Simulation summary

CdLu2S4 thiospinel
functional: PET-OMAD-S (machine-learned potential)
cell volume V (56 atoms): 1319 Å³

MnAs in Pnma
functional: PET-OMat-S (machine-learned potential)
unit cell volume (Z = 4): 113.2 Å³
volume per atom: 14.15 Å³

CsRbHCl in R3m
functional: r2SCAN+D3(BJ)-ATM
unit cell volume (hexagonal axes, 12 atoms): 408.1 Å³

rhombohedral AlAsInSb in R3m, rhombohedral
functional: PET-OMat-S (machine-learned potential)
cell volume (hexagonal axes): 356.9 Å³
number of formula units Z: 3

rhombohedral Bi4H4In4KRb3 in R3m, rhombohedral
functional: PET-OMAD-S (machine-learned potential)
unit-cell volume (hexagonal axes): 1484 Å³
number of formula units Z: 3

WTe2 in Pmn21
functional: revPBE
remark: it relaxed far from the starting structure
unit cell volume (12 atoms): 476.2 Å³

orthorhombic AgBaLaTe3 in Cmcm, orthorhombic
functional: r2SCAN+rVV10
cell volume V (Z = 4): 819.6 Å³

orthorhombic Mg2O3Y in Immm, orthorhombic
functional: r²SCAN
unit cell volume (12 atoms): 135.1 Å³